a photovoltaic cell's simulation (drift-diffusion, with HSE06's gap and AMSET on r²SCAN's bands) run on Cl1 I2 Sb1 (space group P1̄), light: 405, lifetime: 1, gap: HSE06, bands: semilocal finished: optical-to-electrical conversion efficiency under 405 nm laser irradiation = 61.3 %, PV cell open circuit voltage under laser light (λ = 405 nm) = 2.12 V, Jsc/Pin (405 nm laser) = 326 mA/W, fill factor under 405 nm laser illumination = 89 %